Calculations on RbLu(SO₄)₂ in P2/c, #13 (temp. 600 K) with r2SCAN yield a lattice thermal conductivity (a) of 0.67 W/(m K) and a lattice thermal conductivity (c) of 0.92 W/(m K).

With r2SCAN+U, we obtain for YCrTiO₅ in Pbam, #55 (temp. 600 K) a lattice thermal conductivity of 3.0 W/(m K), an isotopically pure lattice thermal conductivity of 3.1 W/(m K), a lattice thermal conductivity in 100 nm grains of 2.7 W/(m K), a lattice thermal diffusivity of 0.91 mm²/s, an isochoric heat capacity of 3.35 MJ/(m³ K) and a heat capacity weighted anharmonic linewidth percent of frequency of 4.4.

Calculations on Y₂HfO₅ in Pnma, #62 (temp. 300 K) with r2SCAN yield a lattice thermal conductivity of 6.0 W/(m K), an isotopically pure lattice thermal conductivity of 6.0 W/(m K), a lattice thermal conductivity in 100 nm grains of 3.8 W/(m K), a lattice thermal diffusivity of 2.6 mm²/s, an isochoric heat capacity of 2.31 MJ/(m³ K) and a heat capacity weighted anharmonic linewidth percent of frequency of 2.4.

Calculations on Li₂Si₂O₅ in Pbcn, #60 (temp. 300 K) with r2SCAN yield a lattice thermal conductivity (a) of 8.0 W/(m K), a lattice thermal conductivity (b) of 10 W/(m K) and a lattice thermal conductivity (c) of 7.1 W/(m K).

With r2SCAN+U, we obtain for Ni₂NbBO₆ in Pnma, #62 (temp. 600 K) a lattice thermal conductivity (a) of 4.6 W/(m K), a lattice thermal conductivity (b) of 4.4 W/(m K) and a lattice thermal conductivity (c) of 5.0 W/(m K).

Calculations on chalcopyrite BeSnAs2 in I-42d (at 600 K) with r2SCAN yield a lattice thermal conductivity of 11 W/(m K), an isotopically pure lattice thermal conductivity of 12 W/(m K), a lattice thermal conductivity in 100 nm grains of 5.3 W/(m K), a lattice thermal diffusivity of 6.4 mm²/s, an isochoric heat capacity of 1.80 MJ/(m³ K) and a heat capacity weighted anharmonic linewidth percent of frequency of 0.83.

Calculations on Sc₂In₄O₉ in P3̄c1, #165 (temp. 300 K) with r2SCAN yield a lattice thermal conductivity of 10 W/(m K), an isotopically pure lattice thermal conductivity of 10 W/(m K), a lattice thermal conductivity in 100 nm grains of 5.1 W/(m K), a lattice thermal diffusivity of 3.9 mm²/s, an isochoric heat capacity of 2.64 MJ/(m³ K) and a heat capacity weighted anharmonic linewidth percent of frequency of 1.8.

With r2SCAN+U, we obtain for MnGaNbO₆ in P4₂nm, #102 (temp. 600 K) a lattice thermal conductivity of 4.4 W/(m K), an isotopically pure lattice thermal conductivity of 4.5 W/(m K), a lattice thermal conductivity in 100 nm grains of 3.7 W/(m K), a lattice thermal diffusivity of 1.2 mm²/s, an isochoric heat capacity of 3.68 MJ/(m³ K) and a heat capacity weighted anharmonic linewidth percent of frequency of 5.2.

With r2SCAN, we obtain for Cu₃PSe₃S in Cm, #8 (temp. 300 K) a lattice thermal conductivity of 2.9 W/(m K), an isotopically pure lattice thermal conductivity of 2.9 W/(m K), a lattice thermal conductivity in 100 nm grains of 1.4 W/(m K), a lattice thermal diffusivity of 1.5 mm²/s, an isochoric heat capacity of 1.96 MJ/(m³ K) and a heat capacity weighted anharmonic linewidth percent of frequency of 4.0.

Calculations on Na₃Li₃Fe₂F₁₂ in Ia3̄d, #230 (temp. 300 K) with r2SCAN+U yield a lattice thermal conductivity of 1.7 W/(m K), an isotopically pure lattice thermal conductivity of 1.7 W/(m K), a lattice thermal conductivity in 100 nm grains of 1.5 W/(m K), a lattice thermal diffusivity of 0.56 mm²/s, an isochoric heat capacity of 2.96 MJ/(m³ K) and a heat capacity weighted anharmonic linewidth percent of frequency of 5.9.

With r2SCAN+U, we obtain for La₃MoO₆ in R3̄, #148 (temp. 300 K) a lattice thermal conductivity of 6.9 W/(m K), an isotopically pure lattice thermal conductivity of 6.9 W/(m K), a lattice thermal conductivity in 100 nm grains of 3.8 W/(m K), a lattice thermal diffusivity of 3.3 mm²/s, an isochoric heat capacity of 2.12 MJ/(m³ K) and a heat capacity weighted anharmonic linewidth percent of frequency of 2.0.

With r2SCAN+U, we obtain for NiRhAsO₆ in P3̄1c, #163 (temp. 300 K) a lattice thermal conductivity of 14 W/(m K), an isotopically pure lattice thermal conductivity of 15 W/(m K), a lattice thermal conductivity in 100 nm grains of 8.6 W/(m K), a lattice thermal diffusivity of 4.9 mm²/s, an isochoric heat capacity of 2.96 MJ/(m³ K) and a heat capacity weighted anharmonic linewidth percent of frequency of 1.3.

With r2SCAN, we obtain for SrTeO₃ in P2₁/c, #14 (temp. 300 K) a lattice thermal conductivity of 2.0 W/(m K), an isotopically pure lattice thermal conductivity of 2.0 W/(m K), a lattice thermal conductivity in 100 nm grains of 1.6 W/(m K), a lattice thermal diffusivity of 1.0 mm²/s, an isochoric heat capacity of 1.97 MJ/(m³ K) and a heat capacity weighted anharmonic linewidth percent of frequency of 3.4.

With r2SCAN+rVV10, we obtain for SiNF in Pmn2₁, #31 (temp. 600 K) a lattice thermal conductivity of 15 W/(m K), an isotopically pure lattice thermal conductivity of 16 W/(m K), a lattice thermal conductivity in 100 nm grains of 13 W/(m K), a lattice thermal diffusivity of 4.9 mm²/s, an isochoric heat capacity of 3.12 MJ/(m³ K) and a heat capacity weighted anharmonic linewidth percent of frequency of 1.9.

With r2SCAN+rVV10, we obtain for Cu₂SnTe₃ in Imm2, #44 (temp. 300 K) a lattice thermal conductivity (a) of 9.0 W/(m K), a lattice thermal conductivity (b) of 8.1 W/(m K) and a lattice thermal conductivity (c) of 7.9 W/(m K). In the lab, Cu2SnTe3 (phase not stated) shows a thermal conductivity of 14.4 W/(m K) (polycrystal, 298 K) and a thermal conductivity of 14.4 W/(m K) (sample with excess Te).

With r2SCAN, we obtain for K2B2S7 in C2/c (at 600 K) a lattice thermal conductivity of 0.72 W/(m K), an isotopically pure lattice thermal conductivity of 0.72 W/(m K), a lattice thermal conductivity in 100 nm grains of 0.67 W/(m K), a lattice thermal diffusivity of 0.43 mm²/s, an isochoric heat capacity of 1.69 MJ/(m³ K) and a heat capacity weighted anharmonic linewidth percent of frequency of 7.6.

Calculations on Fe(SeO₃)F in P2₁/c, #14 (temp. 300 K) with r2SCAN+U yield a lattice thermal conductivity of 4.6 W/(m K), an isotopically pure lattice thermal conductivity of 4.6 W/(m K), a lattice thermal conductivity in 100 nm grains of 3.1 W/(m K), a lattice thermal diffusivity of 1.9 mm²/s, an isochoric heat capacity of 2.47 MJ/(m³ K) and a heat capacity weighted anharmonic linewidth percent of frequency of 2.0.

With r2SCAN+U, we obtain for Mn₂InTaO₆ in R3, #146 (temp. 600 K) a lattice thermal conductivity (a) of 2.9 W/(m K), a lattice thermal conductivity (b) of 2.9 W/(m K) and a lattice thermal conductivity (c) of 2.8 W/(m K).

Calculations on CaAl₂SiO₆ in Cc, #9 (temp. 600 K) with r2SCAN yield a lattice thermal conductivity (a) of 4.1 W/(m K), a lattice thermal conductivity (b) of 4.3 W/(m K) and a lattice thermal conductivity (c) of 4.9 W/(m K).

With r2SCAN, we obtain for rutile MgF2 in P42/mnm (at 300 K) a lattice thermal conductivity of 22 W/(m K), an isotopically pure lattice thermal conductivity of 23 W/(m K), a lattice thermal conductivity in 100 nm grains of 17 W/(m K), a lattice thermal diffusivity of 7.2 mm²/s, an isochoric heat capacity of 3.08 MJ/(m³ K) and a heat capacity weighted anharmonic linewidth percent of frequency of 1.2. Experimentally, MgF2 (P42/mnm) has a thermal conductivity of 15 W/(m K) (293 K).

With r2SCAN+rVV10, we obtain for YAlSe₃ in Pm, #6 (temp. 300 K) a lattice thermal conductivity of 1.7 W/(m K), an isotopically pure lattice thermal conductivity of 1.7 W/(m K), a lattice thermal conductivity in 100 nm grains of 1.4 W/(m K), a lattice thermal diffusivity of 1.2 mm²/s, an isochoric heat capacity of 1.38 MJ/(m³ K) and a heat capacity weighted anharmonic linewidth percent of frequency of 2.8.

With r2SCAN, we obtain for IrS₂ in Pnma, #62 (temp. 300 K) a lattice thermal conductivity (a) of 13 W/(m K), a lattice thermal conductivity (b) of 46 W/(m K) and a lattice thermal conductivity (c) of 16 W/(m K).

With r2SCAN, we obtain for NaSr₄Sb₃O₁₂ in P2₁/c, #14 (temp. 300 K) a lattice thermal conductivity of 2.3 W/(m K), an isotopically pure lattice thermal conductivity of 2.3 W/(m K), a lattice thermal conductivity in 100 nm grains of 1.8 W/(m K), a lattice thermal diffusivity of 0.91 mm²/s, an isochoric heat capacity of 2.49 MJ/(m³ K) and a heat capacity weighted anharmonic linewidth percent of frequency of 3.2.

With r2SCAN, we obtain for HfNF in P21/c (at 600 K) a lattice thermal conductivity (a) of 1.8 W/(m K), a lattice thermal conductivity (b) of 3.9 W/(m K) and a lattice thermal conductivity (c) of 4.9 W/(m K).